Calculated properties

Compound & Symmetry & System & Functional & Remark & Result \\
\hline
Bi1 O6 Re2 & C2/c & conduction electrons & r²SCAN+SOC & The undoped crystal's own electrons and holes change the coefficient by 10 μV/K or more up to 10²¹ per cm³ at 300 K, up to 10²¹ at 600 K and up to 10²¹ at 900 K, and the second set's often at heavier doping and lower temperature too. Those values hang on the overlap, and on giving electrons and holes the same relaxation time. r2SCAN can close a real gap. HSE06 gives these bands no gap & peak thermoelectric power factor per relaxation time at room temperature 1.1 ×10¹⁰ W/(m K² s); peak thermoelectric power factor per relaxation time at 600 K 1.6 ×10¹⁰ W/(m K² s); peak thermoelectric power factor per relaxation time at 900 K 0.95 ×10¹⁰ W/(m K² s) \\
CaEu2SbO6 & P21/c & - & DFT-r2SCAN & - & unscreened plasma frequency 0.26 eV; √⟨v_F²⟩ 0.16 ×10⁵ m/s; product of resistivity and mean free path 119 ×10⁻¹⁶ Ω m²; smallest intraband plasma frequency 0.10 eV; maximum plasma frequency 0.40 eV; resistivity–mean free path product along the best axis 57.7 ×10⁻¹⁶ Ω m² \\